First-principles data

| formula | symmetry | functional | result |
|---|---|---|---|
| WTaCsO6 | Ima2, no. 46 | DFT (r2SCAN) | volume of the unit cell (36 atoms) 563.8 Å³ |
| CsTh2S3 | P-3m1 | DFT (r2SCAN) | volume of the unit cell (6 atoms) 168.7 Å³; volume per atom 28.11 Å³ |
| bcc strontium | - | DFT (PBEsol) | volume of the unit cell 102.2 Å³; number of atoms in the cell 2 |
| Sc2GeTe | P63/mmc, no. 194 | optPBE-vdW | volume of the unit cell 189.5 Å³; number of atoms in the cell 8; volume per atom 23.69 Å³ |
| LiMg | P-6m2 | DFT (r2SCAN) | volume of the unit cell 42.96 Å³; number of formula units Z 1 |
| H2Cd2O3 | P-3m1, no. 164 | rev-vdW-DF2 | volume of the unit cell 79.14 Å³; number of atoms in the cell 7 |
| L12 TiAl3 | Pm-3m | hybrid DFT (HSE06) | volume of the unit cell 61.95 Å³; number of formula units Z 1 |
| La3CdAlS7 | P63 | r²SCAN+rVV10 | volume of the unit cell (Z = 2) 555.6 Å³ |
| Zn5HgS4Te2 | R3, no. 146 | DFT (PBEsol) | volume of the unit cell (hexagonal axes) 825.8 Å³; number of atoms in the cell 36; volume per atom 22.94 Å³ |
| La2TeI2 | R-3m | optB86b-vdW | volume of the unit cell (hexagonal axes) 571.6 Å³; number of formula units Z 3; volume per atom 38.11 Å³ |
| BiOCl (bismuth(III) oxychloride) | P4/nmm, no. 129 | DFT (LDA) | volume of the unit cell 106.5 Å³; number of formula units Z 2 |
| Au4Ag4Ba3 | Immm, no. 71 | DFT (r2SCAN) | volume of the unit cell 569.6 Å³; number of formula units Z 2; volume per atom 25.89 Å³ |
| Ti5O9 | P4/m | r²SCAN+U | volume of the unit cell (Z = 1) 170.0 Å³ |
| GdCaPTe | R3m, no. 160 | hybrid DFT (HSE06) | volume of the unit cell (hexagonal axes) 333.1 Å³; number of formula units Z 3 |
| cubic lead(II) zirconate | - | PET-OMat-S (machine-learned potential) | volume of the unit cell (5 atoms) 73.39 Å³ |
| Pb2Rh | I4/mcm, no. 140 | r²SCAN+rVV10 | volume of the unit cell (12 atoms) 261.2 Å³ |